DFT results

aluminum gallium niobium nitride (AlGa₂Nb₃N₈) (Pm) | DFT (PBE) | volume of the unit cell (Z = 1): 198.0 Å³
Pd5GeP (P4/mmm) | optB88-vdW | unit cell volume: 107.3 Å³ | number of atoms in the cell: 7
LaY4 (R-3m) | r2SCAN+D3(BJ)-ATM | unit cell volume (hexagonal axes): 499.7 Å³ | number of formula units Z: 3 | volume per atom: 33.32 Å³
ruthenium silicide (RuSi₂) (Fm3̄m) | DFT-LDA | cell volume: 177.3 Å³ | number of atoms in the cell: 12
potassium platinum sulfide (K₂PtS₂) (Cmc2₁) | DFT (r2SCAN) | unit-cell volume: 497.7 Å³ | number of formula units Z: 4
Zn₂Hg₂SSeTe₂ (Fmm2) | DFT (PBEsol) | cell volume V: 871.5 Å³ | number of atoms in the cell: 32
ZrGeSi₂O₈ (P3m1) | rigid-ion Morse (force field) | unit cell volume (12 atoms): 257.7 Å³
SiNF (R3̄m) | r2SCAN+D4 | unit cell volume (hexagonal axes, 18 atoms): 205.9 Å³
Sr-Ca-Pd-Ag compound SrCaPdAg (Amm2) | DFT (r2SCAN) | unit cell volume: 216.7 Å³ | number of formula units Z: 2
iron indium silicide (Fe₂InSi) (P4/mmm) | r2SCAN-L | cell volume (Z = 1): 52.30 Å³ | volume per atom: 13.08 Å³
Sr-Cu-Pb compound SrCuPb (I4₁md) | PET-MAD-S 1.6 (machine-learned potential) | volume of the conventional unit cell (12 atoms): 334.9 Å³ | volume per atom: 27.91 Å³
CaSiAs₂ (I4̄2d) | DFT-LDA | volume of the unit cell: 364.5 Å³ | number of atoms in the cell: 16 | volume per atom: 22.78 Å³
sodium potassium palladium carbide (NaKPdC₂) (P3m1) | DFT-LDA | unit cell volume (Z = 1): 99.91 Å³
Ti-Sn compound TiSn (I4/mmm) | hybrid DFT (HSE06) | unit cell volume: 170.2 Å³ | number of atoms in the cell: 8
niobium palladium germanide (Nb₂Pd₈Ge) (Immm) | DFT (r2SCAN) | unit-cell volume (Z = 2): 345.0 Å³
cubic zirconium oxide | revPBE | conventional cell volume (12 atoms): 134.8 Å³